Simulation summary

Task: estimate the r²SCAN result for Al$_{3}$PdRh$_{2}$Zr$_{3}$ (space group P$\bar{6}$2m).
Answer: volume of the unit cell 155.8 Å³ and number of formula units Z 1

Q: What does r²SCAN give for PtLi$_{2}$ (space group P6/mmm)?
A: The cell volume V is 39.96 Å³, the number of formula units Z is 1 and the volume per atom is 13.32 Å³.

Q: What does WC give for rutile hafnium oxide (space group P4$_{2}$/mnm)?
A: The conventional cell volume is 74.47 Å³ and the number of atoms in the cell is 6.

Task: estimate the PBE result for dhcp aluminum.
Answer: volume of the conventional unit cell 66.16 Å³ and number of atoms in the cell 4

Task: estimate the HSE06 result for Ba4HfTi3O12 (space group I4mm).
Answer: unit cell volume 528.0 Å³ and number of formula units Z 2

Q: What does HSE06 give for Au$_{4}$Pd$_{3}$Ti$_{2}$ (space group C2/m)?
A: The cell volume (18 atoms) is 286.3 Å³.

Task: estimate the PBE result for M'-type yttrium tantalate.
Answer: conventional cell volume (12 atoms) 150.9 Å³

Q: What does r²SCAN give for Os$_{3}$RuLa$_{2}$ (space group R$\bar{3}$m)?
A: The unit cell volume (hexagonal axes, Z = 3) is 346.0 Å³ and the volume per atom is 19.22 Å³.

Q: What does r²SCAN give for Y6As3PS2 (space group C2/m)?
A: The unit cell volume is 557.3 Å³ and the number of formula units Z is 2.

Q: What does r²SCAN give for ZnZrY (space group P4/nmm)?
A: The volume of the conventional unit cell (Z = 2) is 142.3 Å³ and the volume per atom is 23.72 Å³.

Task: estimate the PBEsol result for Ca2Bi (space group I4/mmm).
Answer: conventional cell volume (Z = 4) 385.3 Å³

Task: estimate the PET-OMat-S (machine-learned potential) result for Al$_{2}$NiTa (space group P4/mmm).
Answer: cell volume V 57.35 Å³ and number of atoms in the cell 4

Task: estimate the PBE result for TiHfCAs (space group P4/mmm).
Answer: unit cell volume 62.15 Å³, number of atoms in the cell 4 and volume per atom 15.54 Å³

Q: What does PW91 give for InAuTe$_{2}$ (space group R3m)?
A: The unit cell volume (hexagonal axes) is 413.8 Å³ and the number of formula units Z is 3.

Q: What does r2SCAN+rVV10 give for V$_{2}$In$_{2}$Te$_{5}$ (space group R$\bar{3}$m)?
A: The cell volume V (hexagonal axes) is 824.9 Å³ and the number of atoms in the cell is 27.

Task: estimate the PBEsol result for Co$_{3}$Ge$_{2}$Se$_{2}$ (space group R$\bar{3}$m).
Answer: cell volume (hexagonal axes) 299.4 Å³ and number of formula units Z 3